Calculated properties

Within SCAN+rVV10, TiY2LaO (#123) is found to have a mean density of states in a window of roughly ±0.2 eV centred on EF of 1.182 states/eV per atom.
Within PBEsol, rutile NbO2 is found to have a mean density of states in a window of roughly ±0.2 eV centred on EF of 0.496 states/eV per atom.
Within BLYP, AgCo2Hf (#123) is found to have a mean density of states in a window of roughly ±0.2 eV centred on EF of 0.860 states/eV per atom, an average Fermi velocity of 1.896 10⁵ m/s, a spin polarisation of the electronic states near the Fermi level of -87.48 % and a largest single-site spin moment (m_max) of 0.533 Bohr magnetons.
Within PBEsol+SOC, PbNi2Dy (#225) is found to have a mean density of states in a window of roughly ±0.2 eV centred on EF of 2.127 states/eV per atom, a largest single-site spin moment (m_max) of 4.618 Bohr magnetons and a largest absolute orbital contribution to an atom's magnetic moment of 2.804 Bohr magnetons.
Zr3C2 (#12) was studied in HSE06, where its mean density of states in a window of roughly ±0.2 eV centred on EF equals 0.305 states/eV per atom.
Within r2SCAN+SOC, the (100) surface of B11 TiAu (P4/nmm) (5.0 Å film) is found to have a mean density of states in a window of roughly ±0.2 eV centred on EF of 1.367 states/eV per atom.
Within WC, InPd3Mg4 (#123) (+2.4% axial strain in the [001] direction) is found to have a mean density of states in a window of roughly ±0.2 eV centred on EF of 0.329 states/eV per atom.
Within HSE12, Zn2Rh2Y (#127) is found to have a mean density of states in a window of roughly ±0.2 eV centred on EF of 0.215 states/eV per atom.
Within r2SCAN, SrAuGe2 (Cmcm) (-1% biaxial strain in the (001) plane) is found to have a mean density of states in a window of roughly ±0.2 eV centred on EF of 0.364 states/eV per atom, an energy relative to the unstrained structure of 0.774 meV per atom and a mean in-plane normal stress in the tension-positive convention of -0.538 GPa.
Within PBEsol, CuCo2Nb (#225) (+0.75% (001) biaxial strain) is found to have a mean density of states in a window of roughly ±0.2 eV centred on EF of 0.376 states/eV per atom, an average Fermi velocity of 3.493 10⁵ m/s, an energy relative to the unstrained structure of 0.363 meV per atom and a mean in-plane normal stress in the tension-positive convention of 0.763 GPa.
Within vdW-DF-C09, PdIrCo2 (#11) is found to have a mean density of states in a window of roughly ±0.2 eV centred on EF of 1.256 states/eV per atom, a spin polarisation of the electronic states near the Fermi level of -18.49 % and a largest single-site spin moment (m_max) of 1.759 Bohr magnetons.
fluorite-type Al2Pt (#225) was studied in SCAN, where its mean density of states in a window of roughly ±0.2 eV centred on EF equals 0.372 states/eV per atom and its average Fermi velocity equals 10.46 10⁵ m/s.